Computed values

formula; space group; case; theory; calculated direct gap E_g,dir [eV]
tetragonal CsBe₄P₃; P4/mmm, tetragonal; at 8 GPa; DFT-LDA; 0.462
BiAlO3; R-3c; -; HSE; 3.693